Simulation summary

SrGaSnH (P3m1); MACE-MPA-0 (machine-learned potential); conventional cell volume (4 atoms) 87.69 Å³